DFT results

## CaMgAgGe2 (No. 119)
r2SCAN meta-GGA results
maximum ρλ over the transport axes: 26.4 ×10⁻¹⁶ Ω m²

## InCrSeF2 (No. 123)
r2SCAN meta-GGA results
maximum ρλ over the transport axes: 40.6 ×10⁻¹⁶ Ω m²
transport spin polarization P_t: 7 %

## Mg8Pd2In (No. 12)
r2SCAN meta-GGA results
maximum ρλ over the transport axes: 23.2 ×10⁻¹⁶ Ω m²

## Sc5Ir4In (No. 123)
r2SCAN meta-GGA results
maximum ρλ over the transport axes: 26.8 ×10⁻¹⁶ Ω m²

## Pd15PtCu4 (No. 123)
r2SCAN meta-GGA results
maximum ρλ over the transport axes: 10.2 ×10⁻¹⁶ Ω m²
transport spin polarization P_t: 21 %

## NiSbTe3 (No. 12)
r2SCAN+rVV10 results
maximum ρλ over the transport axes: 41.8 ×10⁻¹⁶ Ω m²

## Li2TiOsO6 (No. 146)
r2SCAN meta-GGA results
maximum ρλ over the transport axes: 52.4 ×10⁻¹⁶ Ω m²

## La3Ag5Zn6 (Immm)
r2SCAN meta-GGA results
maximum ρλ over the transport axes: 25.0 ×10⁻¹⁶ Ω m²

## VCo6Ga (No. 123)
r2SCAN meta-GGA results
maximum ρλ over the transport axes: 13.3 ×10⁻¹⁶ Ω m²
transport spin polarization P_t: -31 %

## Ca2Ag2In3 (C2/m)
r2SCAN meta-GGA results
maximum ρλ over the transport axes: 21.0 ×10⁻¹⁶ Ω m²

## Hf2Nb3P2 (No. 12)
r2SCAN meta-GGA results
maximum ρλ over the transport axes: 20.5 ×10⁻¹⁶ Ω m²

## V3Ir2Pt (P4/mmm)
r2SCAN meta-GGA results
maximum ρλ over the transport axes: 13.7 ×10⁻¹⁶ Ω m²